InTe (indium monotelluride) (R3m, #160), As_Te defect, Wyckoff 3a (0, 0, 0.49), at the chemical potential limit that most favors the defect / r2SCAN+rVV10 with HSE06 band edges / defect formation energy at mid-gap 0.36 eV
Cu2Al2TeS3 (C2), N on Te's site, in the growth that favours it most / r2SCAN with HSE06 band edges (remark: further charges may be stable) / defect formation energy at mid-gap 1.99 eV
Sb₂AsS₂ (C2/m, #12), P_S defect, 4i, frac. coords. 0.2 0 0.74, growth conditions minimizing the defect's E_form / r2SCAN+rVV10 with HSE06 band edges / defect formation energy at mid-gap 0.34 eV
Cu2Al2Te3S (C2), Cu vacancy, in the growth that favours it most / r2SCAN+rVV10 with HSE06 band edges / defect formation energy at mid-gap -0.11 eV
trigonal selenium (P3₁21, #152), V_Se defect, at the allowed chemical potentials that minimize its formation energy / r2SCAN+rVV10 with HSE06 band edges (remark: From another starting structure this defect rearranged the whole cell, so a lower form exists, its energies are upper limits, and its levels may be wrong) / defect formation energy at mid-gap 1.10 eV
CaCN₂ (calcium cyanamide) (R3̄m, #166), Hᵢ defect, at the allowed chemical potentials that minimize its formation energy / r2SCAN with HSE06 band edges / defect formation energy at mid-gap 2.23 eV
AgAlTeSe (I2₁2₁2₁, #24), Se_Te defect, at the allowed chemical potentials that minimize its formation energy / r2SCAN+rVV10 with HSE06 band edges / defect formation energy at mid-gap 0.08 eV
Ba₂LaAg₅S₆ (C2/m, #12), Zr_La defect, at the allowed chemical potentials that minimize its formation energy / r2SCAN with HSE06 band edges (remark: further charges may be stable) / defect formation energy at mid-gap 0.74 eV
GeNb2Te4 (P21/c), Te vacancy, site 4e at 0.37 0.74 0.12, in the growth that favours it most / r2SCAN+rVV10 with HSE06 band edges / defect formation energy at mid-gap 1.94 eV
Nb₂O₂(SO₄)₃ (Pna2₁, #33), N_O defect, Wyckoff 4a (0.21, 0.47, 0.04), at the chemical potential limit that most favors the defect / r2SCAN with HSE06 band edges (remark: further charges may be stable) / defect formation energy at mid-gap 3.76 eV
Cu₂ZnSiSe₂S₂ (C2, #5), Mg_Cu defect, at the allowed chemical potentials that minimize its formation energy / r2SCAN with HSE06 band edges / defect formation energy at mid-gap 1.10 eV
scheelite-type yttrium orthovanadate (I4₁/a, #88), Oᵢ defect, at the allowed chemical potentials that minimize its formation energy / r2SCAN with HSE06 band edges / defect formation energy at mid-gap 2.94 eV
KS₂O₃ (potassium tetrathionate) (Cc, #9), Cl_O defect, Wyckoff 4a (0.12, 0.06, 0.44), at the chemical potential limit that most favors the defect / r2SCAN with HSE06 band edges / defect formation energy at mid-gap 1.48 eV
ZnK4As2 (R-3m), K-on-Zn antisite, optimal growth conditions for forming the defect / r2SCAN+rVV10 with HSE06 band edges / defect formation energy at mid-gap 0.59 eV
type-II clathrate germanium (Fd3̄m, #227), Cuᵢ defect, at the allowed chemical potentials that minimize its formation energy / r2SCAN with HSE06 band edges / defect formation energy at mid-gap 0.60 eV
Cd4Te3Se (P-43m), Te on Cd's site, in the growth that favours it most / r2SCAN+rVV10 with HSE06 band edges / defect formation energy at mid-gap 1.48 eV
LaY₃O₆ (C2, #5), Mg_La defect, Wyckoff 2a (0, 0, 0), at the chemical potential limit that most favors the defect / r2SCAN with HSE06 band edges / defect formation energy at mid-gap 0.90 eV
Cd₂GeSiAs₄ (I4̄, #82), P_Si defect, at the allowed chemical potentials that minimize its formation energy / r2SCAN+rVV10 with HSE06 band edges / defect formation energy at mid-gap 0.92 eV
BaSi2O5 (Pnma), O vacancy, site 8d at 0.09 0.04 0.76, in the growth that favours it most / r2SCAN with HSE06 band edges (remark: further charges may be stable) / defect formation energy at mid-gap 0.93 eV
GeS₂ (germanium disulfide) (P4₂/nmc, #137), Ga_Ge defect, at the allowed chemical potentials that minimize its formation energy / r2SCAN+rVV10 with HSE06 band edges (remark: further charges may be stable) / defect formation energy at mid-gap 0.28 eV
Ag₂CdSiTe₂Se₂ (C2, #5), Li_Cd defect, at the allowed chemical potentials that minimize its formation energy / r2SCAN+rVV10 with HSE06 band edges / defect formation energy at mid-gap 0.12 eV
TeSe (P1, #1), Cl_Se defect, Wyckoff 1a (0.5, 0.23, 0.68), at the chemical potential limit that most favors the defect / r2SCAN+rVV10 with HSE06 band edges (remark: further charges may be stable) / defect formation energy at mid-gap 0.91 eV
3C-gallium phosphide, S_P defect, at the allowed chemical potentials that minimize its formation energy / r2SCAN with HSE06 band edges / defect formation energy at mid-gap 0.55 eV
Dy₂OS₂ (Pnma, #62), V_S defect, 4c site (0.4, 0.25, 0.01), most favorable growth conditions for this defect / r2SCAN with HSE06 band edges (remark: further charges may be stable) / defect formation energy at mid-gap 0.59 eV